Computed values

* CuMn2F6 (No. 5): DFT-r2SCAN maximum local magnetic moment 4.14 μ_B, magnetic polarization J 0.25 T, magnetic energy difference ΔE = E_other − EFM (lowest-energy other order) -59 meV per magnetic atom